{"formula": "monoclinic As₂Te₃ (001) deposited on cubic InP (111)A, lattice match 3", "xc": "r2SCAN+rVV10 with HSE06 band edges", "valence offset (film less substrate) [eV]": 0.586, "conduction offset (film less substrate) [eV]": -0.131}
{"formula": "Pm-3m KMgF3(100) on Fm-3m ThO2(111), fit 3", "xc": "r2SCAN+rVV10 with HSE06 band edges", "valence offset (film less substrate) [eV]": -2.53, "conduction offset (film less substrate) [eV]": 1.24}